DFT results

* amorphous Hf64Lu36 oxynitride with 50% N: r2SCAN+rVV10 (remark: a learned potential made the glass) harmonic heat capacity (100 K) 0.112 J/(g K), harmonic heat capacity (150 K) 0.158 J/(g K), harmonic heat capacity (200 K) 0.193 J/(g K), harmonic heat capacity (250 K) 0.220 J/(g K), harmonic heat capacity (300 K) 0.239 J/(g K), harmonic heat capacity (400 K) 0.264 J/(g K)